{"compound": "Lu3PBi2", "space_group": "P-3m1", "method": "PBEsol", "volume of the conventional unit cell (Z = 1) [Å³]": 153.6}
{"compound": "Ga8Te3Se3S2", "space_group": "Cm", "method": "PBE+D3(BJ)", "unit-cell volume [Å³]": 834.6, "number of atoms in the cell": 32, "volume per atom [Å³]": 26.08}
{"compound": "Be28Al3C14N3", "space_group": "Imm2", "method": "r2SCAN", "unit cell volume (Z = 2) [Å³]": 694.1}
{"compound": "NiMg2N2", "space_group": "I4/mmm", "method": "PBE", "volume of the conventional unit cell [Å³]": 115.2, "number of atoms in the cell": 10}
{"compound": "Al5PtNiCo2Ru", "space_group": "Amm2", "method": "r2SCAN+rVV10", "volume of the conventional unit cell [Å³]": 247.5, "number of atoms in the cell": 20}
{"compound": "Pd10TiZr5", "space_group": "I4mm", "method": "r2SCAN", "cell volume [Å³]": 550.5, "number of atoms in the cell": 32}
{"compound": "BiCu2Tl", "space_group": "Pmmn", "method": "PBEsol", "conventional cell volume [Å³]": 160.3, "number of atoms in the cell": 8}
{"compound": "Nb6Ca5NaO19", "space_group": "P21", "method": "r2SCAN", "volume of the unit cell (62 atoms) [Å³]": 807.2}